First-principles data

According to r2SCAN+rVV10, LaAgTe2 (P21/c) has a conventional cell volume of 476.0 Å³, a number of atoms in the cell of 16 and a volume per atom of 29.75 Å³. According to r2SCAN+rVV10, In3SI7 (P3m1) has a conventional cell volume of 393.0 Å³, a number of formula units Z of 1 and a volume per atom of 35.73 Å³. According to rev-vdW-DF2, Pb2SSe (P4/mmm) has a conventional cell volume (4 atoms) of 111.8 Å³. At the r²SCAN level, PbSnSi2Ge4 (Cm) shows a conventional cell volume of 404.8 Å³ and a number of atoms in the cell of 16. According to vdW-DF2, SnGeSi2O8 (C2) has a conventional cell volume (24 atoms) of 363.5 Å³. At the r²SCAN level, Al3Nb4 (I4/mmm) shows a conventional cell volume (Z = 2) of 243.1 Å³. According to GGA-PBEsol, AlAgSe2O8 (C2/m) has a conventional cell volume (Z = 2) of 317.1 Å³. According to r²SCAN, GaAgSe2 (C2) has a conventional cell volume (Z = 2) of 198.6 Å³. According to PET-OMAD-S (machine-learned potential), In2MgTe4 (I4/m) has a conventional cell volume of 469.5 Å³ and a number of atoms in the cell of 14. According to DFT-LDA, LuAuO2 (P63/mmc) has a conventional cell volume of 119.9 Å³ and a number of atoms in the cell of 8. At the r²SCAN level, ZnHgSb2 (P21/c) shows a conventional cell volume (16 atoms) of 433.1 Å³ and a volume per atom of 27.07 Å³. According to optB88-vdW, Ga10Pt2ScY (Pmmm) has a conventional cell volume (14 atoms) of 262.4 Å³. At the r2SCAN+rVV10 level, FeCuRbS2 (I-4m2) shows a conventional cell volume (Z = 2) of 203.5 Å³. At the HSE12s+SOC level, AlIn3Te6 (R3) shows a conventional cell volume (hexagonal axes, 30 atoms) of 923.8 Å³ and a volume per atom of 30.79 Å³. According to r2SCAN+rVV10, PbPdPo (P213) has a conventional cell volume (Z = 4) of 311.5 Å³. According to GGA-PBE, EuZn2CSe (P3m1) has a conventional cell volume (Z = 1) of 91.28 Å³. At the r2SCAN+rVV10 level, BaSrAuN (Cmcm) shows a conventional cell volume of 398.9 Å³ and a number of atoms in the cell of 16. According to PET-MAD-S 1.6 (machine-learned potential), B20 CoSi has a conventional cell volume of 83.94 Å³ and a number of atoms in the cell of 8. According to r²SCAN, Cu2Ni3Ba (P6/mmm) has a conventional cell volume of 91.92 Å³ and a number of formula units Z of 1. According to GGA-PBE, NbC (Immm) has a conventional cell volume (4 atoms) of 45.04 Å³. At the SevenNet-l3i5 (machine-learned potential) level, CuRu4Sr2Sb3 (P-4m2) shows a conventional cell volume of 212.7 Å³ and a number of atoms in the cell of 10. At the GGA-PBEsol level, CoFe15 (Pm-3m) shows a conventional cell volume (16 atoms) of 175.1 Å³. According to r2SCAN+U, Ni2Sr2O5 (Pbam) has a conventional cell volume (Z = 2) of 221.6 Å³. At the DFT-LDA level, Li4BrCl3 (Pm-3m) shows a conventional cell volume (8 atoms) of 130.5 Å³ and a volume per atom of 16.31 Å³. At the GGA-PBEsol level, Au8WTa (Cmmm) shows a conventional cell volume (Z = 2) of 335.8 Å³. At the PET-MAD-S 1.6 (machine-learned potential) level, Cs2WOCl5 (I4mm) shows a conventional cell volume (18 atoms) of 538.3 Å³ and a volume per atom of 29.91 Å³. At the r²SCAN level, Fe8N (I4/mmm) shows a conventional cell volume of 202.0 Å³ and a number of formula units Z of 2. At the r2SCAN+rVV10 level, Pd2SbTe (P-6m2) shows a conventional cell volume (Z = 1) of 83.84 Å³. At the GGA-PBEsol level, Al3Cu2 (P-3m1) shows a conventional cell volume of 72.64 Å³, a number of formula units Z of 1 and a volume per atom of 14.53 Å³. At the r2SCAN+rVV10 level, CdGeI4 (C2/m) shows a conventional cell volume (12 atoms) of 431.0 Å³. At the r²SCAN level, Li4MgZn12Ga12 (I-43m) shows a conventional cell volume (Z = 2) of 907.1 Å³. According to DFT-LDA, LaAuSb2 (P4/nmm) has a conventional cell volume of 198.4 Å³, a number of formula units Z of 2 and a volume per atom of 24.80 Å³.